Formula, Symmetry, Method, Result
InCu2Lu2, No. 127, r²SCAN+rVV10, unit cell volume 195.0 Å³; number of atoms in the cell 10
YOsO4, P21, HSE, unit-cell volume (24 atoms) 291.1 Å³
PbMgSr2S4, No. 10, r²SCAN, volume of the conventional unit cell (Z = 1) 200.0 Å³
RuI3 (ruthenium(III) iodide), No. 12, rVV10, conventional cell volume (Z = 4) 530.5 Å³
ZnMgNF, No. 123, r²SCAN, volume of the conventional unit cell 43.16 Å³; number of formula units Z 1
ordered Si3.5Ge1.5C2, No. 160, PET-MAD-S 1.6 (machine-learned potential), "unit-cell volume (hexagonal axes, 42 atoms) 596.7 Å³"
AlB2-type magnesium diboride, No. 191, PET-OMat-S (machine-learned potential), cell volume 28.85 Å³; number of formula units Z 1
rhombohedral molybdenum disulphide, -, MACE-MPA-0+D3(BJ) (machine-learned potential), "unit cell volume (hexagonal axes, Z = 3) 157.6 Å³; volume per atom 17.51 Å³"